Q: What does r2SCAN+rVV10 give for Sr6TeSe3S2 (space group No. 12)?
A: The electron DOS mass mde is 0.85 m_e, the effective DOS Nc (T = 300 K) is 2e+19 cm^-3, the energy distance from the lowest conduction band to the next is 0.61 eV, the hole eff. mass is 0.62 m_e, the hole DOS effective mass is 0.79 m_e and the VB effective density of states at 300 K is 1.8e+19 cm^-3.

Task: estimate the r2SCAN result for B2 MgO.
Answer: electron DOS mass mde 0.31 m_e, effective DOS Nc (T = 300 K) 4.4e+18 cm^-3, hole eff. mass 1.1 m_e, hole DOS effective mass 3.8 m_e and VB effective density of states at 300 K 1.9e+20 cm^-3

Task: estimate the r2SCAN+rVV10 result for ThGaCsS4 (space group No. 11).
Answer: electron DOS mass mde 2.3 m_e, effective DOS Nc (T = 300 K) 8.9e+19 cm^-3, energy distance from the lowest conduction band to the next 0.43 eV, hole eff. mass 0.80 m_e, hole DOS effective mass 2.1 m_e and VB effective density of states at 300 K 7.4e+19 cm^-3

Task: estimate the r2SCAN+rVV10 result for Ag4BrCl2F (space group No. 31).
Answer: electron DOS mass mde 0.36 m_e, effective DOS Nc (T = 300 K) 5.5e+18 cm^-3, energy distance from the lowest conduction band to the next 1.11 eV, hole eff. mass 1.1 m_e, hole DOS effective mass 3.4 m_e and VB effective density of states at 300 K 1.6e+20 cm^-3